DFT results

1. CsEuTaS$_4$ (space group P2$_1$/m), Mössbauer hyperfine parameters of 151Eu: r2SCAN+rVV10 Eu Mössbauer shift δ (w.r.t. EuF$_3$) -11.9 mm/s, Eu Mössbauer quadrupole coupling constant e²qQ 10.88 mm/s, electric field gradient (EFG) V$_{zz}$ at europium nuclei 8.66 ×10²¹ V/m², (V$_{xx}$ − V$_{yy}$)/V$_{zz}$ at the Eu site 0.59
2. Ba$_6$EuCl$_2$F$_{12}$ (space group P$\bar{6}$), Mössbauer hyperfine parameters of 151Eu: r2SCAN meta-GGA Eu Mössbauer shift δ (w.r.t. EuF$_3$) -14.9 mm/s, Eu Mössbauer quadrupole coupling constant e²qQ 13.64 mm/s, electric field gradient (EFG) V$_{zz}$ at europium nuclei 10.9 ×10²¹ V/m², (V$_{xx}$ − V$_{yy}$)/V$_{zz}$ at the Eu site 0.00
3. EuAu$_5$ (space group P6/mmm), Mössbauer hyperfine parameters of 151Eu: r2SCAN meta-GGA Eu Mössbauer shift δ (w.r.t. EuF$_3$) -10.4 mm/s, Eu Mössbauer quadrupole coupling constant e²qQ 15.04 mm/s, electric field gradient (EFG) V$_{zz}$ at europium nuclei 12.0 ×10²¹ V/m², (V$_{xx}$ − V$_{yy}$)/V$_{zz}$ at the Eu site 0.00